formula & space group & theory & plasma frequency [eV] & rms Fermi velocity [×10⁵ m/s] & resistivity times mean free path [×10⁻¹⁶ Ω m²] & lowest plasma frequency [eV] & highest plasma frequency [eV] & resistivity times mean free path along best axis [×10⁻¹⁶ Ω m²] \\
\hline
LaEu2Rh & Cmcm & r2SCAN & 1.30 & 2.01 & 63.2 & 1.16 & 1.48 & 49.4 \\